- AlSiO₃(OH) phase Egg: r²SCAN hole mass (at 13° from a) 1.5 m_e, hole mass (along b) 2.7 m_e, hole mass (at 13° from the normal to the ab plane) 6.7 m_e
- Na₂Sn(C₂O₄)₂ [C2/c, No. 15], electrons in the conduction band: HSE06 with spin–orbit coupling highest power factor over relaxation time (300 K) 7.7 ×10¹⁰ W/(m K² s), highest power factor over relaxation time (600 K) 10 ×10¹⁰ W/(m K² s), highest power factor over relaxation time (900 K) 11 ×10¹⁰ W/(m K² s)
- PdPt₃(112) [I4/mmm, No. 139]: r²SCAN work function 5.57 eV
- Ca₂BN₂H [Pnma, No. 62]: r²SCAN electron density of states mass 2.3 m_e, effective density of conduction states at 300 K 8.9e+19 per cm³, distance to the next conduction band 0.00 eV, hole mass 1.5 m_e, hole density of states mass 1.4 m_e, effective density of valence states at 300 K 3.9e+19 per cm³
- Ni₄PdAu [F4̄3m, No. 216]: r²SCAN magnetisation 0.39 T, spin polarisation at Fermi level -68 %
- K₂HgNp₃O₁₂ [C2/m, No. 12]: r²SCAN electron mass (along b) 22 m_e
- Ca₅AgO₆ [C2/m, No. 12]: r²SCAN bulk modulus 114 GPa
- LaP3O9 [C2221], holes: HSE06 with spin–orbit coupling Seebeck coefficient at 600 K (doping 1e+18 per cm³) 771 μV/K, Seebeck coefficient at 600 K (doping 1e+19 per cm³) 573 μV/K, Seebeck coefficient at 600 K (doping 1e+20 per cm³) 374 μV/K, Seebeck coefficient at 600 K (doping 1e+21 per cm³) 172 μV/K
- Ti₃MoPd [Cmcm, No. 63]: r²SCAN width of hyperbolic range 0.00 eV, mean interband ε2 from 800 to 2500 nm 60
- Rb₃InI₄ [Cmmm, No. 65]: r²SCAN formation energy -1.54 eV per atom
- CaFAt [P4/nmm, No. 129], 2D slab, N = 2 layers: HSE06+D3 cleavage energy 0.18 J/m²
- AgCr₃O₈ [C2/m, No. 12]: r2SCAN+U rms displacement at 298 K (O, a) 0.109 Å, rms displacement at 298 K (O, b) 0.110 Å, rms displacement at 298 K (O, c) 0.111 Å
- In₂BiTe [P4/mmm, No. 123]: r2SCAN+SOC formation energy -0.20 eV per atom
- Zr₅BN₄ [I4/m, No. 87]: r²SCAN unscreened plasma energy of free electrons 5.72 eV, least unscreened plasma energy over polarisations 5.28 eV, lowest plasmon 14.35 eV, plasmonic quality −ε1/ε2 at 633 nm 0.47, sunlight absorbed by an opaque piece 40 %, daylight through a 10 nm film 57 %
- K₂PbMnV₂O₈ [P3̄m1, No. 164], at the lattice parameters of K₂BaMnV₂O₈: r²SCAN net magnetic moment 0.36 μB per atom
- Rh₃ZnIn₃(011̄2) [R3̄m, No. 166], terminated by a half-occupied layer of Rh₂In₂, with RhZnIn beneath: r²SCAN tensile surface stress averaged over directions 2.0 N/m